triclinic C₅H₄N₂O₃Se₂ (No. 2), pressure: 6 GPa | HSE06+D3 | first-shell C bond distance (max.): 1.483 Å | ΔV/V: -19.65 %
C14H12O8S4 (P-1), -1% biaxial strain in the (001) plane | HSE06+D3 | first-shell C bond distance (max.): 1.482 Å